First-principles data

| crystal | method | remark | result | measured |
|---|---|---|---|---|
| I4/mcm Co<sub>2</sub>B (211)/Fm-3m ScS (100) | r²SCAN+rVV10 | - | work of separation W<sub>sep</sub> 2.16 J m⁻²; shortest nearest-neighbour distance across the interface 2.44 Å; contact potential difference (CPD) 2.16 eV | - |
| Fm-3m LaP (100)/R-3m RbSmO<sub>2</sub> (0001) | r²SCAN+rVV10 | - | work of separation W<sub>sep</sub> 0.24 J m⁻²; shortest nearest-neighbour distance across the interface 3.80 Å; interfacial dipole energy 1.79 eV | - |
| I4/mmm Ba<sub>2</sub>ZrO<sub>4</sub> (001)/P-4m2 AlInP<sub>2</sub> (100) [zincblende (110)] | r²SCAN+rVV10 | - | work of separation W<sub>sep</sub> 0.81 J m⁻²; shortest nearest-neighbour distance across the interface 1.73 Å; interfacial dipole energy -2.63 eV | - |
| Im-3m Li (110)/C2/m CuAl (11-2) | r²SCAN+rVV10 | - | work of separation W<sub>sep</sub> 1.98 J m⁻²; shortest nearest-neighbour distance across the interface 2.51 Å; contact potential difference (CPD) -1.22 eV | - |
| Au (111) bonded to corundum-structured Al<sub>2</sub>O<sub>3</sub> (11−20) | r²SCAN+rVV10 | this method failed a lab check: a work of adhesion's change between two substrates | work of separation W<sub>sep</sub> 0.67 J m⁻²; work of adhesion (capped at twice the metal surface energy) 0.67 J m⁻²; Young–Dupré contact angle 117 degrees | Au on Al2O3: work of adhesion 0.53 J/m² (polycrystal, solid metal, sintered at 1000 C in air) |
| P6<sub>3</sub>/mmc Ti<sub>2</sub>AlN (0001)/Pbcm CaNb<sub>2</sub>O<sub>4</sub> (010) | r²SCAN+rVV10 | this method failed a lab check: work of separation | work of separation W<sub>sep</sub> 1.15 J m⁻² | - |
| R-3c Fe<sub>2</sub>O<sub>3</sub> (01-12)/Fm-3m ZrO<sub>2</sub> (110) | r²SCAN+rVV10 | - | work of separation W<sub>sep</sub> 1.84 J m⁻²; shortest nearest-neighbour distance across the interface 1.89 Å; interfacial dipole energy 0.96 eV | - |
| P-3m1 SrMg<sub>2</sub>N<sub>2</sub> (10-11)/P3<sub>1</sub>21 B<sub>2</sub>O<sub>3</sub> (01-11) | r²SCAN+rVV10 | - | work of separation W<sub>sep</sub> 1.20 J m⁻²; shortest nearest-neighbour distance across the interface 1.47 Å; interfacial dipole energy -1.57 eV | - |